DFT results

compound & symmetry & theory & formation enthalpy [eV per atom] \\
\hline
KHgScF$_{6}$ & P$\bar{3}$1c & r2SCAN meta-GGA & -3.08 \\